First-principles data

With hybrid DFT (HSE06), we obtain for tetragonal Pt4Ag (space group I4/m) a lowest optical phonon at the zone centre (negative if imaginary) of 96.75 cm⁻¹.

With DFT (r2SCAN), we obtain for a neutral Zn monovacancy (V_{Zn}) (site 3 of 3) in monoclinic Cu6Zn6In (space group C2/m) (pure-element reservoirs, 26-atom supercell) (remark: doubtful) a formation energy of 0.97 eV.

With DFT (r2SCAN), we obtain for tetragonal BaNiIn6 (space group P4/mmm) a quadrupole coupling size (Ni) of 6.81 MHz and a highest NQR line (Ni) of 3.41 MHz.

Calculations on tetragonal SrMgAu2In (space group I-4m2) with DFT (r2SCAN) yield a calculated band gap with spin-orbit coupling of 0.00 eV.

Calculations on K3Co2O4 (space group C2/c) with hybrid DFT (HSE06) yield a calculated least direct gap of 2.70 eV.

With DFT (r2SCAN), we obtain for orthorhombic Au2AgAl (space group Imm2) a formation energy of -0.20 eV per atom.

With r2SCAN+rVV10, we obtain for CaSeO4·2H2O (space group C2/c) an electron mass within layers of 0.62 m_e, an electron density of states mass of 0.62 m_e, an effective density of conduction states at 300 K of 1.2e+19 per cm³, a distance to the next conduction band of 1.17 eV, a hole mass of 7.9 m_e and a hole mass within layers of 5.5 m_e.

Calculations on the tetragonal Sc2MoSi2(100) surface (space group P4/mbm) (film 10.0 angstroms in thickness) with r2SCAN+SOC yield a calculated band gap of 0.00 eV.